Calculated properties

Formula & Space group & Theory & Isobaric heat capacity C_p at 300 K (PBEsol) [J/(mol K)] & experiment \\
\hline
PdAg5HgIn & P4/mmm & PBEsol, quasi-harmonic to first order, at constant pressure, with the electrons' part, if any & 205.6 & - \\
AlNiTb & P-62m & PBEsol, quasi-harmonic to first order, at constant pressure, with the electrons' part, if any & 73.2 & - \\
CuGe2P3 & Imm2 & PBEsol, quasi-harmonic to first order, at constant pressure, with the electrons' part, if any & 132.6 & CuGe2P3 (phase not stated): heat capacity 130 J/(mol K) (300 K) \\
AlPt2Sc & P6_3/mmc & PBEsol, quasi-harmonic to first order, at constant pressure, with the electrons' part, if any & 96.4 & - \\
Nd4Cu3Sb4As4 & P-42m & PBEsol, quasi-harmonic to first order, at constant pressure, with the electrons' part, if any & 372 & - \\
lithium disilicate (Li2Si2O5) & P2/c & PBEsol, quasi-harmonic to first order, at constant pressure & 145.8 & Li2Si2O5 (phase not stated): heat capacity 138.07 J/(mol K) (298.15 K) \\
Cu2HfSi2 & I4/mmm & PBEsol, quasi-harmonic to first order, at constant pressure, with the electrons' part, if any & 113.5 & - \\
M-neodymium niobate (NdNbO4) & - & PBEsol, quasi-harmonic to first order, at constant pressure, with the electrons' part, if any & 118.2 & - \\
Al4CS4 & I-4 & PBEsol, quasi-harmonic to first order, at constant pressure, with the electrons' part, if any & 179.1 & - \\
Al5B4Mo4Ni3 & Pmmm & PBEsol, quasi-harmonic to first order, at constant pressure, with the electrons' part, if any & 331 & - \\